First-principles data

[DFT (r2SCAN)] Mg3Ta2O8 [Cmce]: formation energy = -3.03 eV per atom
[MS-PBEl] tetragonal intermetallic VZnAlGa [I4̄m2, #119], superlattice, 1/1 stacking (remark: doubtful: it includes the strain energy of another functional's geometry): formation energy = -0.18 eV per atom